* HfPdAgAl in F-43m: DFT-r2SCAN electronic DOS at the Fermi energy 0.36 per eV per atom
* MgSiN₂(010) (β-NaFeO2 structure) with a Cu(001) overlayer: r²SCAN+rVV10 equilibrium interfacial distance d_0 1.84 Å